First-principles data

Crystal  Theory  Interface energy [J/m²]
Er5Si3/InGaAs2(001) contact  r²SCAN  -0.87
Sn/6H-SiC(000-1) contact  r²SCAN  1.67
ZrMo2/Ge(001) contact  r²SCAN  0.00
Zr5Si3/Ge(001) contact  r²SCAN  0.19
Zr2Ag/ZnO(10-10) contact  r²SCAN  -3.42
Hf5Si3/Si(111) contact, with Ba segregation  r²SCAN  0.88
YNi3/4H-SiC(0001) contact  r²SCAN  1.00
Zr2Si/Si(001) contact, with Ge segregation  r²SCAN  0.64